formula	space group	system	measured	method	electronic heat capacity coefficient γ [mJ/(mol K²)]
Co5Ga3	Cmmm	-	-	PBEsol+DMFT	79.528
Co₂Al₃	P-3m1, trigonal	-2% biaxial strain in the (11-20) plane	-	PBEsol+DMFT	12.645
NbV₂As	Cmcm, orthorhombic	-	-	PBEsol+DMFT	8.492
Pd₃In	P6₃/mmc, hexagonal	(0001) face, 6.8 Å film	-	PBEsol+DMFT	4.404
1T-niobium(IV) telluride (NbTe2)	P-3m1, trigonal	-	NbTe2 (C2/m): Sommerfeld coefficient 3 mJ/(mol K²)	PBEsol+DMFT	5.934
SbRh3	Pm-3m	-	-	PBEsol+DMFT	4.460
NbRu2Mg	Fm-3m	-	-	PBEsol+DMFT	7.132
YMn₂Ga₂C	P4/mmm, tetragonal	-2% uniaxial strain along [100]	-	PBEsol+DMFT	48.798
Fe₃Si₄	I4/mmm, tetragonal	-	-	PBEsol+DMFT	50.652
CaAu3Ni2	P6/mmm	-	-	PBEsol+DMFT	24.552
BaPdAs	P-6m2, hexagonal	(11-20) face, 10.8 Å film	-	PBEsol+DMFT	5.250
TaPd₂Au	I4/mmm, tetragonal	on the lattice of TaPd2Cu	-	PBEsol+DMFT	5.560
Cr₃Fe	Cmcm, orthorhombic	-2.4% biaxial strain in the (001) plane, other dimensions held	-	PBEsol+DMFT	42.04
TiAu₂	P4/nmm, tetragonal	-	-	PBEsol+DMFT	4.158
NiSeS	R-3m, rhombohedral	2D sheet, 1 layer	-	PBEsol+DMFT	3.696
V₄MoAl	P4/mmm, tetragonal	-	-	PBEsol+DMFT	12.042
CuNi	Pmma	-	-	PBEsol+DMFT	8.244
RuCo2GeSi2	Amm2	-	-	PBEsol+DMFT	19.188
VS (vanadium(II) sulfide)	Cm, monoclinic	on the lattice of NbS	-	PBEsol+DMFT	14.120
B2 CoGa	Pm-3m, cubic	-	-	PBEsol+DMFT	3.748
Ca₂RuGa	R3m, rhombohedral	-	-	PBEsol+DMFT	8.640
CoAgInBi	Pmn2₁, orthorhombic	-2.25% uniaxial strain along [100]	-	PBEsol+DMFT	9.512
TiAs (titanium monoarsenide)	P6₃/mmc, hexagonal	at 7.5 GPa	-	PBEsol+DMFT	2.236
NbRh	Pmma	-	-	PBEsol+DMFT	5.176
Co11Si5	Pm-3m	-	-	PBEsol+DMFT	289.9
HfZrVS₆	P312, trigonal	-	-	PBEsol+DMFT	41.130
CoAuSn₄	P4/mmm, tetragonal	-	-	PBEsol+DMFT	7.674
TaRuCoZn	F-43m, cubic	(110) face, 4.2 Å film	-	PBEsol+DMFT	10.064
Co₃Ni₅	P2/m, monoclinic	-	-	PBEsol+DMFT	184.96
Zr₈Co₂N	C2/m, monoclinic	+2.4% uniaxial strain along [010]	-	PBEsol+DMFT	29.55
HfNb2Ga2	P4/mbm	(100) surface, 7.0 Å film	-	PBEsol+DMFT	20.130
Y2Cr2C3	C2/m	-	-	PBEsol+DMFT	13.307